First-principles data

With DFT (PBE), we obtain for orthorhombic BaP2N4 [Imm2, No. 44] a total spin moment of 0.00 μB/formula unit.

With DFT (PBEsol), we obtain for trigonal Bi2Mn2Ca [P-3m1, No. 164] (remark: not the ground state) a total spin moment of 8.39 μB/formula unit.

With DFT (r2SCAN), we obtain for rhombohedral potassium iodate a total spin moment of 0.00 μB/formula unit.

Calculations on monoclinic Ir2VTe3Se3 [Cm, No. 8] with DFT (PBEsol) (remark: another spin order may be lower) yield a total spin moment of 1.03 μB/formula unit.

With r2SCAN+rVV10, we obtain for rhombohedral HfMgGe2Te6 [R3, No. 146] a total spin moment of 0.00 μB/formula unit.

Calculations on C14 Be2Fe [P63/mmc, No. 194] with DFT (r2SCAN) yield a total spin moment of 2.12 μB/formula unit.

Calculations on Pb4MnSe2Te3 [I4mm] with HISS (remark: not the ground state) yield a total spin moment of 5.0 μB/formula unit.

With DFT (r2SCAN), we obtain for cubic RhBiSe [P213, No. 198] a total spin moment of 0.00 μB/formula unit.

With DFT (r2SCAN), we obtain for TiPt2Cu [Pmmn] a total spin moment of 0.00 μB/formula unit.

With DFT (r2SCAN), we obtain for orthorhombic RuCeH4 [Cmcm, No. 63] a total spin moment of 1.17 μB/formula unit.

With DFT (PBE), we obtain for orthorhombic AlMnCa2O5 [Ima2, No. 46] a total spin moment of 0.00 μB/formula unit.

With BLYP, we obtain for Ta3Co2In3 [P-62m] (remark: another spin order may be lower) a total spin moment of 1.73 μB/formula unit.